Simulation summary

crystal & symmetry & case & method & remark & result \\
\hline
Ru2TiSi & Fm-3m & holes & HSE06+SOC & - & highest power factor over relaxation time (300 K) 5.5 ×10¹⁰ W/(m K² s); highest power factor over relaxation time (600 K) 16 ×10¹⁰ W/(m K² s); highest power factor over relaxation time (900 K) 30 ×10¹⁰ W/(m K² s) \\
Zr5S2 & C2/c & - & r2SCAN & - & calculated band gap 0.00 eV \\
In$_{4}$Al$_{2}$P$_{3}$Sb$_{2}$As & R3, No. 146 & biaxial ε$_{∥}$ = -2.25%, (10$\bar{1}$0) plane & r2SCAN & - & volume 26.3 Å³/atom \\
single-layer ZrS$_{2}$/Pd(111) interface & - & - & r2SCAN+rVV10 & - & unrelaxed work of separation 1.55 J/m²; spacing 2.00 Å; work function of the contact 5.30 eV; change of vacuum level on adding the sheet 0.163 eV \\
ordered BaSe$_{0.75}$S$_{0.25}$ & Cmmm, No. 65 & - & r2SCAN+rVV10 & - & electron mass (along c) 0.42 m_e; electron mass (along a) 0.43 m_e; electron mass (along b) 0.43 m_e \\
substitutional P on the Si site at the PtSi(110)/Si(111) interface & - & incorporated dose: 1.3x10^14 at/cm2 & r2SCAN & the Fermi level reaches a band edge; an idealized interface; this method failed its lab check & shift of the electron barrier (doped less clean) -0.36 eV \\
Cu$_{6}$GaSn & P$\bar{6}$m2, No. 187 & - & r2SCAN & - & shear modulus 49.4 GPa; Young's modulus 132 GPa; Poisson ratio 0.34; density 9.01 g/cm³; hydrostatic bulk modulus 135 GPa; universal anisotropy index 0.11 \\
Y$_{4}$O$_{4}$S$_{3}$ & Amm2, No. 38 & at a temperature of 300 K & r2SCAN & - & frequency below which heat is carried in 100 nm grains (50%) 96 cm-1; frequency below which heat is carried in 100 nm grains (90%) 372 cm-1 \\
InGaO$_{3}$ & R$\bar{3}$, No. 148 & hydrogen interstitial & DD-RSH-CAM & - & transition level above valence band (+1/0) 4.47 eV; transition level below conduction band (+1/0) 0.02 eV \\
Zr$_{2}$Pd$_{9}$Ge & P4/mmm, No. 123 & - & r2SCAN & - & interband ε2 (0.5 eV) 8.4; interband ε2 (0.75 eV) 33; interband ε2 (1 eV) 41; interband ε2 (1.25 eV) 33; interband ε2 (1.5 eV) 37; interband ε2 (2 eV) 33 \\
ScPtGaSi & C2/m, No. 12 & - & r2SCAN & - & absorption of a small sphere in water (400 to 700 nm) 12 μm²/μm³; absorption of a small sphere in water (700 to 1350 nm) 4.0 μm²/μm³ \\
Cs$_{2}$TlZn$_{2}$F$_{7}$ & I4/mmm, No. 139 & - & r2SCAN & - & mean Bader basin volume (Cs) 32.5 Å³; mean Bader basin volume (Tl) 24.4 Å³; mean Bader basin volume (Zn) 8.7 Å³; mean Bader basin volume (F) 13.5 Å³ \\
SrAg2Sn2 & I4/mmm & - & r2SCAN & - & mean Bader basin volume (Sr) 21.1 Å³; mean Bader basin volume (Ag) 24.1 Å³; mean Bader basin volume (Sn) 29.6 Å³ \\
HfO$_{2}$ & Pca2$_{1}$, No. 29 & strontium-on-hafnium substitution & HSE06 & the host may rearrange around Sr_Hf(+2) & net spin moment (charge +2) 2 μB \\
TiRuGe & Ima2 & - & HSE06+SOC & - & undoped conductivity over relaxation time (c, 300 K) 35 ×10¹⁸ per Ω m s; undoped conductivity over relaxation time (c, 600 K) 35 ×10¹⁸ per Ω m s; undoped conductivity over relaxation time (c, 900 K) 36 ×10¹⁸ per Ω m s \\
Rh2Au2Zn3 & R-3m & - & r2SCAN & - & interband ε2 (3 eV) 11; interband ε2 (5 eV) 5.7 \\